Calculated properties

Compound & Symmetry & Method & Result \\
\hline
Li6NIBr2 & C2/m & DFT-r2SCAN & nearest neighbours (Li–N) 1.92 Å; nearest neighbours (Li–Br) 2.59 Å; nearest neighbours (Li–I) 2.77 Å \\
Na$_2$BF$_5$ & I4$_1$/amd, #141 & DFT-r2SCAN & nearest neighbours (B–F) 1.40 Å; nearest neighbours (Na–F) 2.15 Å \\
Al$_3$Pd$_2$La$_2$ & C2/m, #12 & DFT-r2SCAN & nearest neighbours (Pd–Al) 2.52 Å; nearest neighbours (La–Pd) 3.09 Å \\
Ac$_2$PbBr$_2$ & R-3m, #166 & r2SCAN+rVV10 & nearest neighbours (Ac–Br) 3.23 Å; nearest neighbours (Pb–Ac) 3.33 Å \\
MgV2Ga4 & I4/mmm & DFT-r2SCAN & nearest neighbours (Ga–Ga) 2.63 Å; nearest neighbours (V–V) 2.65 Å; nearest neighbours (Mg–Ga) 2.72 Å \\
Co$_4$ZrMg & F-43m, #216 & DFT-r2SCAN & nearest neighbours (Co–Co) 2.42 Å; nearest neighbours (Mg–Co) 2.85 Å; nearest neighbours (Zr–Co) 2.85 Å \\
Zr$_3$Te & P2$_1$/m, #11 & DFT-r2SCAN & nearest neighbours (Zr–Te) 2.99 Å \\
BiSn$_2$Y$_6$Se$_3$ & C2/m, #12 & r2SCAN+rVV10 & nearest neighbours (Y–Se) 2.95 Å; nearest neighbours (Y–Sn) 2.99 Å; nearest neighbours (Y–Bi) 3.06 Å \\
Ca4RhAg & P4/mmm & DFT-r2SCAN & nearest neighbours (Ca–Rh) 3.00 Å; nearest neighbours (Ca–Ag) 3.14 Å \\
CuYTe$_2$ & P3m1, #156 & r2SCAN+rVV10 & nearest neighbours (Cu–Te) 2.58 Å; nearest neighbours (Y–Te) 3.02 Å \\
IrNiCaP$_2$ & I-4m2, #119 & DFT-r2SCAN & nearest neighbours (P–P) 2.30 Å; nearest neighbours (Ir–P) 2.34 Å; nearest neighbours (Ni–P) 2.34 Å; nearest neighbours (Ca–P) 3.03 Å \\
In$_3$AuIr & P2, #3 & DFT-r2SCAN & nearest neighbours (Ir–In) 2.65 Å; nearest neighbours (Au–In) 2.77 Å \\
UTl$_5$Se$_5$ & C2/m, #12 & r2SCAN+rVV10 & nearest neighbours (U–Se) 2.69 Å; nearest neighbours (Tl–Se) 3.07 Å \\
CH$_9$Cl$_2$N$_5$ & P2$_1$/c, #14 & r2SCAN+rVV10 & nearest neighbours (H–N) 1.02 Å; nearest neighbours (C–N) 1.32 Å; nearest neighbours (H–Cl) 2.06 Å \\
NpK$_2$I$_4$Cl$_2$ & C2/m, #12 & r2SCAN+rVV10 & nearest neighbours (Np–Cl) 2.58 Å; nearest neighbours (Np–I) 3.00 Å; nearest neighbours (K–Cl) 3.18 Å \\
InPO$_4$ & I4$_1$/amd, #141 & DFT-r2SCAN & nearest neighbours (P–O) 1.54 Å; nearest neighbours (In–O) 2.21 Å \\